Computed values

Compound, Symmetry, System, Method, Remark, Formation energy [eV]
Nb₂FeB₂ (niobium iron boride), P4/mbm, "neutral Fe-on-Nb antisite defect (FeNb), relative to the pure elements, supercell of 30 atoms", r2SCAN meta-GGA, -, 2.1
Mg3La4, P2/m, "neutral La vacancy (14-fold site), 28-atom cell, Mg-rich", PET-OMAD-S (machine-learned potential), -, 0.7
Nb₆Zn₇ intermetallic, R3̄m, "neutral vacant Nb site (VNb), 6c site (0, 0, 0.35), under Nb-rich conditions", r2SCAN meta-GGA, -, 2.7
PdBi, P63/mmc, "neutral Bi vacancy, Bi-rich", r2SCAN meta-GGA, -, 1.9
Cr₄GeSe₈, F4̄3m, "neutral Se-on-Cr antisite defect (SeCr), relative to the pure elements, supercell of 26 atoms", HSE06 hybrid DFT, doubtful: it includes the strain energy of another functional's geometry, 3.0
β-Nb2C, P-31m, "neutral Nb vacancy, Nb-rich", r2SCAN meta-GGA, -, 4.9
Ba₂HfSe₄ (barium hafnium selenide), P2₁/m, "neutral Li interstitial defect (Liᵢ), relative to the pure elements, supercell of 28 atoms", PET-OMat-S (machine-learned potential), -, -0.9
BaMg₉Al₃ intermetallic, P1̄, "neutral vacant Al site (VAl) (next to 2 Al and 8 Mg), relative to the pure elements, supercell of 26 atoms", r2SCAN meta-GGA, doubtful, 0.9
RbLi2YCl6, R-3, "neutral Li vacancy, 40-atom cell, from the pure elements", PET-OMat-S (machine-learned potential), -, 3.5
zinc-blende indium monoantimonide, -, "neutral vacant Sb site (VSb), 32-atom supercell, Sb-rich conditions", DFT (PBEsol), -, 2.5
ordered MgSn₀.₅Ge₀.₅N₂, Pmn2₁, "neutral vacant N site (VN), N-rich growth, Wyckoff site 4b at x = 0.23, y = 0.82, z = 0.11", r2SCAN meta-GGA, -, 2.6
PbSnS₂ (lead tin sulfide), P1̄, "neutral vacant Sn site (VSn), relative to the pure elements, supercell of 32 atoms", r2SCAN meta-GGA, "doubtful: the cells may differ in a second way, such as a distortion that only some of them made, so their differences needn't come from the stated change", 0.3
Rb2PtAs2, C2/c, "neutral Li interstitial, 30-atom cell, from the pure elements", r²SCAN+D3(BJ), doubtful: it includes the strain energy of another functional's geometry, 0.0
Cd4Zn3SeTe6, R3m, "neutral Te-on-Cd antisite (site 1 of 4), 42-atom cell, from the pure elements", DFT (PBEsol), -, 2.2
CoAl11, P-3m1, "neutral B interstitial, 48-atom cell, Co-rich", DFT (PBEsol), -, 1.0
ferroelectric monobasic potassium phosphate, -, "neutral vacant P site (VP), under phosphorus-rich conditions", r2SCAN meta-GGA, -, 10.6
BaNi₂SnSb (barium nickel tin antimonide), P4/nmm, "neutral vacant Sb site (VSb), relative to the pure elements, supercell of 30 atoms", r²SCAN+SOC, doubtful: it includes the strain energy of another functional's geometry, 2.2
Sc2Cr2CSi2, C2/m, "neutral Cr-on-Sc antisite, 28-atom cell, from the pure elements", mBEEF, doubtful: it includes the strain energy of another functional's geometry, 2.5
Mg14GaSn, P-6m2, "neutral Mg vacancy (next to 12 Mg), 32-atom cell, from the pure elements", r²SCAN+rVV10, doubtful: it includes the strain energy of another functional's geometry, 1.0
ordered Hf₀.₆Zr₀.₄N, Cm, "neutral vacant Zr site (VZr) (site 1 of 2), relative to the pure elements, supercell of 30 atoms", r²SCAN+SOC, doubtful: it includes the strain energy of another functional's geometry, 3.2
Mg2Cd3HgS6, Cm, "neutral S vacancy (next to 2 Cd, 1 Hg and 1 Mg), 36-atom cell, from the pure elements", DFT-LDA, doubtful: it includes the strain energy of another functional's geometry, 2.6
Ni₆In₂C (nickel indium carbide), P4/mmm, "neutral vacant Ni site (VNi) (13-fold site), relative to the pure elements, supercell of 36 atoms", r²SCAN+rVV10, -, 1.1
Sr₃Mg₉Zn₂ intermetallic, Immm, "neutral vacant Sr site (VSr) (17-fold site), relative to the pure elements, supercell of 42 atoms", vdW-DF3-opt1, doubtful: it includes the strain energy of another functional's geometry, 1.6
MgAl₄O₇ (magnesium aluminum oxide), C2/c, "neutral Al interstitial (Alᵢ), relative to the pure elements, supercell of 48 atoms", r²SCAN+D3(BJ)-ATM, doubtful: it includes the strain energy of another functional's geometry, 4.9
LaScPd2, P4/mmm, "neutral La-on-Pd antisite, 32-atom cell, from the pure elements", r2SCAN meta-GGA, -, 2.6
MgLa₂YO (magnesium lanthanum yttrium oxide), P4/mmm, "neutral vacant La site (VLa), relative to the pure elements, supercell of 30 atoms", DFT (PBEsol), -, 2.0
Zr₃PdNiCuAl₃, P6̄, "neutral Zr interstitial (Zrᵢ), relative to the pure elements, supercell of 27 atoms", BEEF-vdW, doubtful: it includes the strain energy of another functional's geometry, 5.2
FrRb2Au3, P4/mmm, "neutral Au vacancy (next to 6 Au, 4 Fr and 4 Rb), 24-atom cell, from the pure elements", mBEEF, doubtful: it includes the strain energy of another functional's geometry, 0.5
KAlS2, C2, "neutral S vacancy (4-fold site), 32-atom cell, from the pure elements", DFT (PBEsol), -, 3.4
RuRh₂Co intermetallic, P4/mmm, "neutral vacant Co site (VCo), relative to the pure elements, supercell of 32 atoms", DFT (PBEsol), -, 1.8
eta-Ti₃NiAl₂N, -, "neutral vacant Ni site (VNi), under nickel-rich conditions", r2SCAN meta-GGA, -, 3.2
skutterudite Sn3Ir2S3, R-3, "neutral Ir vacancy, Ir-rich", r2SCAN meta-GGA, -, 2.8